Calculations on a (001) surface slab of Ti2Co7 (~12 Å thick, outermost Co replaced by Ir) with PBEsol+DMFT yield a Sommerfeld coefficient γ of 53.442 mJ/(mol K²).